Within r2SCAN shifted to the HSE06 gap, BaAlTaO5 in C2/c is found to have a long-wavelength index of refraction of 1.91, an ε_inf of 3.63, a refractive index at 589 nm of 1.94, a long-wavelength refractive-index anisotropy of 0.032, an optical birefringence at 589 nm of 0.035 and a reciprocal dispersive power of 37.
La2SnBr8 (lanthanum tin bromide) in C2/m, #12 was studied in r2SCAN+rVV10 shifted to the HSE06 gap, where its long-wavelength index of refraction equals 2.12, its ε_inf equals 4.47, its refractive index at 589 nm equals 2.21, its long-wavelength refractive-index anisotropy equals 0.149, its optical birefringence at 589 nm equals 0.184 and its reciprocal dispersive power equals 15.
Within r2SCAN+U shifted to the HSE06 gap, Mn1 O12 S3 Ti1 in R3c, #161 is found to have a long-wavelength index of refraction of 1.75, an ε_inf of 3.06, a refractive index at 589 nm of 1.82, a long-wavelength refractive-index anisotropy of 0.018, an optical birefringence at 589 nm of 0.028 and a reciprocal dispersive power of 10.
Within r2SCAN shifted to the HSE06 gap, Lu2Mo4O15 (lutetium molybdenum oxide) in P21/c, #14 is found to have a long-wavelength index of refraction of 2.01, an ε_inf of 4.02, a refractive index at 589 nm of 2.06, a long-wavelength refractive-index anisotropy of 0.064, an optical birefringence at 589 nm of 0.068 and a reciprocal dispersive power of 26.
Within r2SCAN+rVV10 shifted to the HSE06 gap, CaLaCuSe3 in Cmcm is found to have a long-wavelength index of refraction of 2.62, an ε_inf of 6.85, a refractive index at 589 nm of 2.87, a long-wavelength refractive-index anisotropy of 0.052, an optical birefringence at 589 nm of 0.024 and an absorption threshold for vertical transitions at α = 1 μm⁻¹ of 2.42 eV.
Within r2SCAN shifted to the HSE06 gap, Cl1 F1 Li2 in P4/nmm, #129 is found to have a long-wavelength index of refraction of 1.60, an ε_inf of 2.56, a refractive index at 589 nm of 1.61, a long-wavelength refractive-index anisotropy of 0.012, an optical birefringence at 589 nm of 0.013 and a reciprocal dispersive power of 59.
Within r2SCAN+rVV10 shifted to the HSE06 gap, Ag2CdSnTe4 (silver cadmium tin telluride) in I-42m, #121 is found to have a long-wavelength index of refraction of 3.24, an ε_inf of 10.5, a refractive index at 589 nm of 2.84, a long-wavelength refractive-index anisotropy of 0.106, an optical birefringence at 589 nm of 0.372 and an absorption threshold for vertical transitions at α = 1 μm⁻¹ of 0.63 eV.
Within r2SCAN+rVV10 shifted to the HSE06 gap, Br6 Cs2 Po1 in Fm-3m, #225 is found to have a long-wavelength index of refraction of 2.11, an ε_inf of 4.45, a refractive index at 589 nm of 2.24, a reciprocal dispersive power of 10, an absorption threshold for vertical transitions at α = 1 μm⁻¹ of 3.44 eV and a calculated energy difference ΔE (absorption onset minus band gap) of 0.28 eV.
Ra2ZrSnO6 in Fm-3m was studied in r2SCAN shifted to the HSE06 gap, where its long-wavelength index of refraction equals 2.02, its ε_inf equals 4.07, its refractive index at 589 nm equals 2.05, its reciprocal dispersive power equals 42, its absorption threshold for vertical transitions at α = 1 μm⁻¹ equals 6.05 eV and its calculated energy difference ΔE (absorption onset minus band gap) equals 0.55 eV.
Within r2SCAN+U shifted to the HSE06 gap, Ca1 Fe1 O14 P4 V1 in P1, #1 is found to have a long-wavelength index of refraction of 1.68, an ε_inf of 2.82, a refractive index at 589 nm of 1.71, a long-wavelength refractive-index anisotropy of 0.043, an optical birefringence at 589 nm of 0.051 and a reciprocal dispersive power of 21.
C10H8Br2CdCl2N2 in P21/c, #14 was studied in r2SCAN+rVV10 shifted to the HSE06 gap, where its long-wavelength index of refraction equals 1.84, its ε_inf equals 3.38, its refractive index at 589 nm equals 1.88, its long-wavelength refractive-index anisotropy equals 0.327, its optical birefringence at 589 nm equals 0.363 and its reciprocal dispersive power equals 26.
Within r2SCAN shifted to the HSE06 gap, YScPt2Sb2 (yttrium scandium platinum antimonide) in Pm, #6 is found to have a long-wavelength index of refraction of 4.03, an ε_inf of 16.3, a refractive index at 589 nm of 4.81, a long-wavelength refractive-index anisotropy of 0.027, an optical birefringence at 589 nm of 0.034 and an absorption threshold for vertical transitions at α = 1 μm⁻¹ of 0.96 eV.